Simulation summary

Ti5PS4 (space group P-6m2), spin-orbit: if heavy
functional: phonons alone in r2SCAN, at 300 K
ρ_ph(300 K) from r2SCAN with any SOC correction: 60.77 μΩ cm
electron λ_mfp (300 K, r2SCAN, any SOC correction applied): 5.2 nm